Ca4Ta3NbN8 in P63/mmc, hexagonal by DFT (r2SCAN) → volume 12.0 Å³ per atom
Sc3HfAu4 in R-3m, rhombohedral by DFT (r2SCAN) → states at the Fermi level 0.73 per eV per atom